DFT results

r²SCAN+rVV10 gives Rb2Na2Bi2Si2O7(CO3)2 in C2 a cell volume (46 atoms) of 645.4 Å³. MS2 gives Ta2TiNb3Pt2 in C2 a volume of the unit cell (Z = 2) of 269.8 Å³. DFT-r2SCAN predicts that Li2ZrO3 in C2/m has a volume of the unit cell of 247.2 Å³ and a number of formula units Z of 4. r²SCAN+rVV10 gives Ba3GeO in Imma a conventional cell volume (Z = 4) of 609.0 Å³. SevenNet-0 (machine-learned potential) gives Pt2Fe5Pd in Imm2 a unit cell volume (16 atoms) of 218.9 Å³. DFT-PBE predicts that VRe3P4 in Pmm2 has a cell volume V of 111.7 Å³ and a number of atoms in the cell of 8. DFT-r2SCAN gives K3TmV2O8 in P-3m1 a unit-cell volume (14 atoms) of 223.4 Å³. DFT-HSE06 predicts that Mg2Pd3Sb in C2/m has a unit cell volume (Z = 2) of 198.9 Å³. DFT-PBEsol gives Cu2AlFeS4 in I-4 a conventional cell volume of 284.3 Å³ and a number of atoms in the cell of 16. rev-vdW-DF2 predicts that Cs2Au3 in Immm has a conventional cell volume (Z = 2) of 314.2 Å³. DFT (LDA) gives PbPdPt2O6 in Cmmm a volume of the unit cell (Z = 2) of 241.5 Å³. DFT-PBEsol gives ordered Mg0.8Zn0.2O in I4/m a conventional cell volume (20 atoms) of 188.2 Å³.